First-principles data

| formula | symmetry | method | result |
|---|---|---|---|
| triclinic MgSmBa₂N₃ | P-1, no. 2 | r2SCAN meta-GGA | volume of the unit cell (14 atoms) 290.1 Å³; volume per atom 20.72 Å³ |
| Cd6FeO8 | I4/mmm | r2SCAN+U | volume of the unit cell (Z = 2) 400.2 Å³ |